F6MgW (space group R-3) was studied in r2SCAN+U, where its G equals 16.8 GPa, its tensile modulus equals 40.0 GPa, its Poisson's ratio equals 0.19, its ρ equals 5.00 g cm⁻³, its bulk modulus of elasticity equals 16.6 GPa and its universal elastic anisotropy index equals 16.

Within DFT-r2SCAN, RhPd8Au2 (space group C2/m) is found to have a density of states at the Fermi level of 1.03 per eV per atom.